{"compound": "ZrCuRbS3", "space_group": "P2_1/m", "system": "(101) surface", "method": "r²SCAN", "surface energy [J/m2]": 0.4}
{"compound": "Os2CeSi2", "space_group": "I4/mmm", "system": "(100) surface, 4.2 Å thick", "method": "r²SCAN", "surface energy [J/m2]": 2.3}
{"compound": "Cd2SiS4", "space_group": "I-42m", "system": "(001) surface", "method": "r²SCAN", "surface energy [J/m2]": 0.5}
{"compound": "mercurous tungstate", "space_group": "C2/c", "system": "(13-1) surface", "method": "r²SCAN+U", "surface energy [J/m2]": 0.3}
{"compound": "Sc3RuSi3", "space_group": "Pnma", "system": "(102) surface", "method": "r²SCAN+rVV10", "surface energy [J/m2]": 1.9}
{"compound": "hexagonal antiperovskite BiBa3N", "system": "(11-20) surface, outermost layer Ba, subsurface BaBiN", "method": "r²SCAN+rVV10", "surface energy [J/m2]": 0.7}
{"compound": "Co7Ti4Ge", "space_group": "P-3m1", "system": "(01-11) surface", "method": "r²SCAN", "surface energy [J/m2]": 2.4}
{"compound": "NbZr2HfN4", "space_group": "R3m", "system": "(11-20) surface, 7.9 Å thick", "method": "r²SCAN", "surface energy [J/m2]": 2.7}